At the r2SCAN+rVV10 level, Ge$_{2}$SSe in Pmn2$_{1}$, orthorhombic (-0.8% (010) biaxial strain) shows a maximum distance from S to its first-shell neighbors of 2.442 Å.
According to HSE06+D3, C$_{7}$H$_{16}$F$_{3}$NO$_{3}$S in P$\bar{1}$, triclinic (at 2 GPa) has a maximum distance from S to its first-shell neighbors of 1.437 Å and a volume strain ε$_{V}$ of -11.66 %.
At the r2SCAN+D3(BJ) level, HfTaNb2S8 in C2/m (+3% biaxial strain in the (100) plane) shows a maximum distance from S to its first-shell neighbors of 2.584 Å and a strain perpendicular to the (100) plane of -1.459 %.
According to r2SCAN+rVV10, MoS3 in Pnma (+1.2% biaxial strain in the (001) plane) has a maximum distance from S to its first-shell neighbors of 2.541 Å and a strain perpendicular to the (001) plane of -0.827 %.